DFT results

* Ca$_2$CmSbO$_6$ (Pc, #7): DFT (r2SCAN) average electron effective mass 0.67 m0